DFT results

| crystal | symmetry | method | remark | result |
|---|---|---|---|---|
| Cr5NiSe8 | P2/m | HSE06 hybrid DFT | doubtful; another spin order may be lower | total magnetic moment per formula unit 14.0 μ_B |
| Ti3V2Si3 | P6_3/mcm | GGA-PBE | - | magnetic moment 0.00 μB/formula unit |
| TlReCl6 | C2/c | r2SCAN+rVV10 | - | total magnetic moment 2.0 μB per formula unit |
| Tm2Lu4S9 | P1 | r2SCAN meta-GGA | 4f moments left out | total magnetic moment 0.00 μB per formula unit |
| Tl2Pd5Se4S2 | C2/m | r2SCAN meta-GGA | - | total magnetic moment 0.00 μB per formula unit |
| LaMnSi2 | Cmcm | RPBE | other calculations of this phase find no net moment | magnetic moment per formula unit 1.94 μB |
| Co7(HPO4)4(PO4)2 | P-1 | r2SCAN+U | - | magnetic moment 0.00 μB per formula unit |
| CdI2-type PdTe2 | - | vdW-DF-cx | - | net moment 0.00 μB/formula unit |